DFT results

* ScLuC₃N₆ in R3: HSE12s volume of the conventional unit cell (hexagonal axes) 476.3 Å³, number of atoms in the cell 33
* W3Cu2 in I4/mmm: HSE volume of the conventional unit cell (10 atoms) 143.3 Å³
* Nb2Pb2C in P-3m1: r²SCAN volume of the conventional unit cell 103.1 Å³, number of formula units Z 1
* Pb₂ZrS₅Se in P3m1: r²SCAN+rVV10 volume of the conventional unit cell 220.5 Å³, number of atoms in the cell 9
* Re₂U in Fd3̄m: PET-OMat-S (machine-learned potential) volume of the conventional unit cell 440.6 Å³, number of formula units Z 8, volume per atom 18.36 Å³
* ZnCu₂Ag₆ in Fmmm: r²SCAN volume of the conventional unit cell 561.6 Å³, number of atoms in the cell 36
* Ir₂AlGaTe₈ in P2/m: r²SCAN+rVV10 volume of the conventional unit cell 304.4 Å³, number of formula units Z 1, volume per atom 25.37 Å³
* PbBi2S4 in R-3m: r²SCAN+rVV10 volume of the conventional unit cell (hexagonal axes, Z = 3) 549.4 Å³
* MnCu₂S₃ in Cmc2₁: r²SCAN volume of the conventional unit cell 437.5 Å³, number of formula units Z 4
* GeC₂N₄ in Pn3̄m: GGA-PBEsol volume of the conventional unit cell 328.7 Å³, number of formula units Z 2, volume per atom 23.48 Å³
* Zn8Al in I4/mmm: SevenNet-l3i5 (machine-learned potential) volume of the conventional unit cell 276.5 Å³, number of atoms in the cell 18, volume per atom 15.36 Å³
* Cu₅Pt₃ in I4̄m2: GGA-PBEsol volume of the conventional unit cell 205.5 Å³, number of formula units Z 2